DFT results

Y2ScAlO6 (P21/c) was studied in r²SCAN, where its α_e equals 3.11, its conduction-band polaron binding energy equals 250 meV, its electron polaron effective mass equals 2.8 mₑ, its Fröhlich coupling constant α for holes equals 3.49, its binding energy E_pol of a hole polaron equals 285 meV and its averaged LO-phonon energy E_LO equals 77 meV.
Within r²SCAN+rVV10 and r²SCAN, CdGa4Sb4S (No. 160) is found to have an α_e of 0.058, a conduction-band polaron binding energy of 1.7 meV, an electron polaron effective mass of 0.054 mₑ, a Fröhlich coupling constant α for holes of 0.151, a binding energy E_pol of a hole polaron of 4.4 meV and a polaron mass for holes of 0.40 mₑ.
cadmium sulfate (CdSO4) (No. 63) was studied in r²SCAN, where its α_e equals 3.51, its conduction-band polaron binding energy equals 138 meV, its electron polaron effective mass equals 0.97 mₑ, its Fröhlich coupling constant α for holes equals 6.76 and its averaged LO-phonon energy E_LO equals 37 meV.
NaCl·2H2O (P21/c) was studied in r²SCAN+rVV10 and r²SCAN, where its α_e equals 3.04, its conduction-band polaron binding energy equals 141 meV, its electron polaron effective mass equals 0.90 mₑ, its Fröhlich coupling constant α for holes equals 15.4 and its averaged LO-phonon energy E_LO equals 45 meV.
Within r²SCAN, Ca2Ga2SiO6(OH)2 (No. 121) is found to have an α_e of 2.14, a conduction-band polaron binding energy of 148 meV, an electron polaron effective mass of 0.70 mₑ and an averaged LO-phonon energy E_LO of 67 meV.
CdAu2F8 (No. 124) was studied in r²SCAN, where its α_e equals 4.30, its conduction-band polaron binding energy equals 158 meV, its electron polaron effective mass equals 5.0 mₑ and its averaged LO-phonon energy E_LO equals 34 meV.
Within r²SCAN+rVV10 and r²SCAN, Cu2In2Te3S (No. 5) is found to have an α_e of 0.107, a conduction-band polaron binding energy of 2.5 meV, an electron polaron effective mass of 0.066 mₑ, a Fröhlich coupling constant α for holes of 0.346, a binding energy E_pol of a hole polaron of 8.0 meV and a polaron mass for holes of 0.62 mₑ.
Within r²SCAN, NaMg4(AsO4)3 (No. 122) is found to have an α_e of 1.98, a conduction-band polaron binding energy of 143 meV, an electron polaron effective mass of 0.63 mₑ and an averaged LO-phonon energy E_LO of 70 meV.
Zn4SiS6 (No. 9) was studied in r²SCAN, where its α_e equals 0.826, its conduction-band polaron binding energy equals 29 meV, its electron polaron effective mass equals 0.31 mₑ, its Fröhlich coupling constant α for holes equals 1.46, its binding energy E_pol of a hole polaron equals 53 meV and its polaron mass for holes equals 1.1 mₑ.
Within r²SCAN+rVV10 and r²SCAN, β-NaFeO2-type lithium indium diselenide is found to have an α_e of 0.713, a conduction-band polaron binding energy of 21 meV, an electron polaron effective mass of 0.28 mₑ, a Fröhlich coupling constant α for holes of 1.43, a binding energy E_pol of a hole polaron of 44 meV and an averaged LO-phonon energy E_LO of 30 meV.
Within r²SCAN+rVV10 and r²SCAN, Al5Sb3Se3 (No. 25) is found to have an α_e of 0.341, a conduction-band polaron binding energy of 12 meV, an electron polaron effective mass of 0.28 mₑ, a Fröhlich coupling constant α for holes of 0.441, a binding energy E_pol of a hole polaron of 16 meV and a polaron mass for holes of 0.37 mₑ.
Within r²SCAN, orthorhombic barium fluoride is found to have an α_e of 5.15, a conduction-band polaron binding energy of 222 meV, an electron polaron effective mass of 3.3 mₑ, a Fröhlich coupling constant α for holes of 12.6 and an averaged LO-phonon energy E_LO of 40 meV.
Within r²SCAN, ferroelectric tin thiohypodiphosphate is found to have an α_e of 2.66, a conduction-band polaron binding energy of 52 meV, an electron polaron effective mass of 1.3 mₑ and an averaged LO-phonon energy E_LO of 19 meV.
Within r²SCAN, LiHoSe2 (No. 166) is found to have an α_e of 1.61, a conduction-band polaron binding energy of 54 meV, an electron polaron effective mass of 0.61 mₑ, a Fröhlich coupling constant α for holes of 2.30, a binding energy E_pol of a hole polaron of 76 meV and a polaron mass for holes of 1.5 mₑ.
C8H22Al2F2N2O8P2 (No. 2) was studied in r²SCAN+rVV10 and r²SCAN, where its α_e equals 3.58, its conduction-band polaron binding energy equals 173 meV, its electron polaron effective mass equals 2.5 mₑ, its Fröhlich coupling constant α for holes equals 11.5 and its averaged LO-phonon energy E_LO equals 46 meV.
Within r²SCAN, TmAgSe2 (No. 19) is found to have an α_e of 1.58, a conduction-band polaron binding energy of 38 meV, an electron polaron effective mass of 1.1 mₑ, a Fröhlich coupling constant α for holes of 1.32, a binding energy E_pol of a hole polaron of 31 meV and a polaron mass for holes of 0.74 mₑ.
alpha-Sr2V2O7 (P-1) was studied in r²SCAN, where its α_e equals 13.9, its Fröhlich coupling constant α for holes equals 16.6 and its averaged LO-phonon energy E_LO equals 42 meV.
Within r²SCAN, Cu2ScInO4 (No. 164) is found to have an α_e of 1.02, a conduction-band polaron binding energy of 65 meV, an electron polaron effective mass of 0.64 mₑ, a Fröhlich coupling constant α for holes of 3.03 and a binding energy E_pol of a hole polaron of 200 meV.
P2TeO7 (No. 2) was studied in r²SCAN, where its α_e equals 3.91, its conduction-band polaron binding energy equals 280 meV, its electron polaron effective mass equals 3.7 mₑ, its Fröhlich coupling constant α for holes equals 6.39 and its averaged LO-phonon energy E_LO equals 67 meV.
SrGa4O7 (No. 31) was studied in r²SCAN, where its α_e equals 2.78, its conduction-band polaron binding energy equals 116 meV, its electron polaron effective mass equals 0.63 mₑ and its averaged LO-phonon energy E_LO equals 40 meV.
Within r²SCAN, CsHSeO4 (P21/c) is found to have an α_e of 4.45, a conduction-band polaron binding energy of 139 meV, an electron polaron effective mass of 1.8 mₑ, a Fröhlich coupling constant α for holes of 23.4 and an averaged LO-phonon energy E_LO of 29 meV.
Within r²SCAN, BiPtSbO6 (No. 163) is found to have an α_e of 2.25, a conduction-band polaron binding energy of 101 meV, an electron polaron effective mass of 1.5 mₑ, a Fröhlich coupling constant α for holes of 2.91, a binding energy E_pol of a hole polaron of 133 meV and a polaron mass for holes of 3.3 mₑ.
SrPt(PO4)2 (No. 12) was studied in r²SCAN, where its α_e equals 5.80 and its averaged LO-phonon energy E_LO equals 39 meV.
rhombohedral erbium oxyfluoride was studied in r²SCAN, where its α_e equals 4.72, its conduction-band polaron binding energy equals 313 meV, its Fröhlich coupling constant α for holes equals 6.78 and its averaged LO-phonon energy E_LO equals 62 meV.
silica (SiO2) (No. 122) was studied in r²SCAN, where its α_e equals 1.75, its conduction-band polaron binding energy equals 186 meV, its electron polaron effective mass equals 0.77 mₑ, its Fröhlich coupling constant α for holes equals 4.78 and its averaged LO-phonon energy E_LO equals 104 meV.
Within r²SCAN, Ca2PbO4 (Pbam) is found to have an α_e of 1.56, a conduction-band polaron binding energy of 96 meV, an electron polaron effective mass of 0.54 mₑ, a Fröhlich coupling constant α for holes of 3.72, a binding energy E_pol of a hole polaron of 241 meV and a polaron mass for holes of 6.6 mₑ.
Tl4CdI6 (No. 128) was studied in r²SCAN+rVV10 and r²SCAN, where its α_e equals 2.31, its conduction-band polaron binding energy equals 27 meV, its electron polaron effective mass equals 0.51 mₑ, its Fröhlich coupling constant α for holes equals 3.16, its binding energy E_pol of a hole polaron equals 38 meV and its polaron mass for holes equals 1.2 mₑ.
Within r²SCAN, SmTiO3Cl (No. 12) is found to have an α_e of 10.1 and an averaged LO-phonon energy E_LO of 57 meV.
Within r²SCAN+rVV10 and r²SCAN, Bi3GaS6 (Cmc21) is found to have an α_e of 1.13, a conduction-band polaron binding energy of 30 meV, an electron polaron effective mass of 0.49 mₑ and an averaged LO-phonon energy E_LO of 26 meV.
pyrochlore lanthanum zirconate was studied in r²SCAN, where its α_e equals 2.97, its conduction-band polaron binding energy equals 219 meV, its electron polaron effective mass equals 2.3 mₑ and its averaged LO-phonon energy E_LO equals 71 meV.
Within r²SCAN, Na2S5 (Pnma) is found to have an α_e of 2.97, a conduction-band polaron binding energy of 74 meV, an electron polaron effective mass of 3.2 mₑ, a Fröhlich coupling constant α for holes of 3.00, a binding energy E_pol of a hole polaron of 75 meV and a polaron mass for holes of 3.3 mₑ.
Ba3AlAs3 (No. 64) was studied in r²SCAN+rVV10 and r²SCAN, where its α_e equals 1.51, its conduction-band polaron binding energy equals 31 meV, its electron polaron effective mass equals 0.90 mₑ and its averaged LO-phonon energy E_LO equals 20 meV.